Computed values

Within vdW-DF-cx, δ-TaN (Fm-3m) is found to have a volume of the unit cell (Z = 4) of 84.77 Å³.
B1 SrSe was studied in r2SCAN+rVV10, at 300 K with vibrations, where its unit cell volume (Z = 4) equals 246.4 Å³.